Computed values

crystal, symmetry, system, functional, remark, surface ionization potential (IP) [eV]
double perovskite NaPr2IrO6, -, "(001) face, PrO-terminated, with PrO beneath, from the bulk band edges", hybrid DFT (HSE06), 4f levels left out, 4.11
CsHg5Cl11, "C2/m, no. 12", "(110) face, Cl-terminated, with HgCl beneath, from the bulk band edges", hybrid DFT (HSE06), -, 8.06